{"compound": "AgAuBaGe2", "space_group": "#22", "method": "DFT-LDA", "mean density of states in a window of roughly ±0.4 eV centred on EF [states/eV per atom]": 0.385}
{"compound": "Sn3Y5", "space_group": "#193", "system": "Zn dopant on a Sn site (Zn_{Sn}), 1 in 12", "method": "hybrid DFT (HSE06)", "mean density of states in a window of roughly ±0.4 eV centred on EF [states/eV per atom]": 0.467}
{"compound": "GaIr8Nb2Y4Si5", "space_group": "#35", "system": "far pair", "method": "r2SCAN+D3(BJ)-ATM", "mean density of states in a window of roughly ±0.4 eV centred on EF [states/eV per atom]": 0.540}